Calculated properties

| compound | symmetry | theory | lowest optical-branch frequency at the BZ center (negative for an imaginary mode) [1/cm] |
|---|---|---|---|
| beryllium copper indium telluride Be<sub>2</sub>CuInTe<sub>4</sub> | I-42m | DFT-LDA | 68.35 |